DFT results

Crystal & Symmetry & Functional & Result \\
\hline
CoZrAs & P4/nmm, tetragonal & SevenNet-0 (machine-learned potential) & unit cell volume (Z = 2) 104.8 Å³ \\
antiperovskite La3AlN & Pm-3m & r2SCAN & cell volume (Z = 1) 132.7 Å³ \\